orthorhombic AuPoRb (No. 63) by HSE -> calculated band gap 2.04 eV
tetragonal Cu2FeInS4 (No. 121) by r²SCAN -> mean Bader charge (Cu) 0.57 e, mean Bader charge (Fe) 1.19 e, mean Bader charge (In) 1.33 e, mean Bader charge (S) -0.91 e
monoclinic C3O2Zr6 (No. 12) by r²SCAN -> root mean square Fermi speed 0.49 ×10⁶ m/s, coupling weighted logarithmic mean phonon energy 32 meV, coupling weighted root mean square phonon energy 41 meV, lambda times mean square phonon energy 590 meV², phonon energy below which half of lambda lies 28 meV, highest phonon energy 77 meV
rhombohedral Al4C3 by r²SCAN -> mean Bader basin volume (Al) 4.4 Å³, mean Bader basin volume (C) 20.9 Å³
tetragonal AsErOZn (No. 129) by r²SCAN -> vibrational free energy (50 K) 39 meV/atom, vibrational free energy (100 K) 35 meV/atom, vibrational free energy (200 K) 17 meV/atom, vibrational free energy (298 K) -11 meV/atom, vibrational free energy (600 K) -138 meV/atom, vibrational free energy (1000 K) -364 meV/atom
LaNiBN (P4/nmm), neutral La vacancy, La-rich by r²SCAN -> unrelaxed formation energy 4.42 eV, change of net moment 0.0 μB
crystalline ZrAlN2/a-HfSiO4 gate stack, with 7 O/nm² at the interface by r2SCAN with HSE06 band edges (remark: a learned potential made the glass; doubtful) -> hole barrier 2.614 eV
YTi2Ge2 (I4/mmm) by HSE -> density of states within about 0.2 eV of the Fermi level 0.628 states/eV per atom
monoclinic BF6HRb2 (No. 8) by HSE -> calculated least direct gap 8.95 eV, calculated band gap with spin-orbit coupling 8.94 eV
orthorhombic AgCsMgSe2 (No. 67), on the lattice of CsMgAgS2 by r²SCAN -> mean electronic relative permittivity 4.825, long-wavelength refractive index (mean over directions) 2.197
La4SnAsTe2 (P2/m) by r2SCAN+rVV10 -> field gradient Vzz (Sn) 1.69 ×10²¹ V/m², field gradient's asymmetry (Sn) 0.24, field gradient Vzz (As) 1.38 ×10²¹ V/m², field gradient's asymmetry (As) 0.86, quadrupole coupling size (As) 10.4 MHz, highest NQR line (As) 5.78 MHz
orthorhombic As2CsSe3 (No. 62), point defect V_As, site 4c at 0.49 0.25 0.78, in the growth that favours it most by r2SCAN+rVV10 with HSE06 band edges -> formation energy with Fermi level at valence band top (charge -1) 2.23 eV, formation energy with Fermi level at valence band top (charge -2) 3.58 eV, formation energy with Fermi level at valence band top (charge -3) 4.92 eV
anti-K2NiF4-type Ca4OSb2(101), Ca-terminated, with Sb beneath, from the bulk band edges by HSE -> surface electron affinity 1.81 eV
rhombohedral BY (No. 166) by r2SCAN+rVV10 -> shear modulus 31 GPa, Young's modulus 83 GPa
olivine-type Al2BeO4(121) by r²SCAN -> surface energy 2.02 J/m2
orthorhombic Cu8Sr3Zn3 (No. 71) by r²SCAN -> width of hyperbolic range 0.00 eV, mean interband ε2 from 800 to 2500 nm 38
monoclinic In3Sc2Te6Y (No. 12) by MN12-SX -> calculated band gap 0.63 eV
rock salt OZn(311), terminated by a half layer of O, with Zn beneath, from the bulk band edges by HSE -> surface ionization energy 6.73 eV; vs experiment: OZn (P63mc): surface ionisation energy = 7.82 eV (photothreshold)
Sc2O3 glass, point defect Y_Sc, mean over sites by HSE (remark: this method missed its lab check; a learned potential made the glass; only 3 of 6 sites gave a value) -> vertical level above valence band (charge +1 to 0) 2.77 eV, vertical level below conduction band (charge +1 to 0) 2.77 eV
L12 NbRh3, -2% biaxial strain in the (111) plane by HISS -> density of states within about 0.2 eV of the Fermi level 0.309 states/eV per atom, mean Fermi velocity 7.621 10⁵ m/s, energy relative to the unstrained cell 25.38 meV/atom, mean in-plane stress, positive in tension -15.14 GPa
trigonal AuBa6PtRh (No. 163) by r²SCAN -> states at the Fermi level 0.57 per eV per atom
La4CoInSb (Cmcm) by r²SCAN (remark: metallic, and in good metals electrons carry most of the heat) -> bulk over shear modulus 2.01, longitudinal sound speed 3.67 km/s, transverse sound speed 2.01 km/s, mean sound speed 2.24 km/s, Debye temperature 211 K, minimum lattice thermal conductivity 0.43 W/(m K)
monoclinic Ac2LaRb3Te6 (No. 12) by r2SCAN+rVV10 -> mean Bader basin volume (Rb) 30.4 Å³, mean Bader basin volume (La) 24.2 Å³, mean Bader basin volume (Ac) 27.8 Å³, mean Bader basin volume (Te) 55.7 Å³
PtGeSeS2 (C2/m) by r2SCAN+rVV10 -> mean phonon frequency (Pt) 122 cm-1, mean phonon frequency (Ge) 204 cm-1, mean phonon frequency (Se) 184 cm-1, mean phonon frequency (S) 275 cm-1
cubic ScAl3(100)/monoclinic As2Te3(100) stack by r2SCAN+rVV10 with HSE06 band edges (remark: this method failed a lab check: a barrier's change between two metals on one substrate) -> electron barrier 0.190 eV, hole barrier 0.475 eV
tetragonal Co4Ni5 (No. 87) by r2SCAN + spin-orbit coupling -> spin magnetisation 1.31 T
tetragonal HfY4Zn5 (No. 123) by r²SCAN -> mean Bader basin volume (Y) 17.4 Å³, mean Bader basin volume (Hf) 18.1 Å³, mean Bader basin volume (Zn) 25.5 Å³
rhombohedral Ag3SSe3V (No. 160), at 300 K by r2SCAN+rVV10 -> median free path (heat carriers) 37 nm, median speed (heat carriers) 1.5 km/s, median lifetime (heat carriers) 21 ps
monoclinic I2O6S (No. 15), point defect N_O, site 8f at 0.22 0.49 0.14, in equilibrium with the phases into which the crystal would decompose by r2SCAN+rVV10 with HSE06 band edges -> formation energy with Fermi level at valence band top (charge +1) 3.33 eV, formation energy with Fermi level at valence band top (charge 0) 4.04 eV, formation energy with Fermi level at valence band top (charge -1) 5.43 eV
tetragonal BeCl4Li2 (No. 122) by r²SCAN -> formation energy -1.88 eV/atom; vs experiment: BeCl4Li2 (phase not stated): formation enthalpy = -1320 kJ/mol, or -1.9544 eV/atom (298 K)
orthorhombic MnO6SnV (No. 60) by r2SCAN+U+rVV10 -> volume 10.2 Å³/atom
hexagonal La2O3 (P-3m1), interstitial Si, in the growth that favours it most by r2SCAN with HSE06 band edges (remark: further charges may be stable) -> formation energy with Fermi level at valence band top (charge +3) -5.97 eV, formation energy with Fermi level at valence band top (charge +2) -3.26 eV, formation energy with Fermi level at valence band top (charge 0) 5.08 eV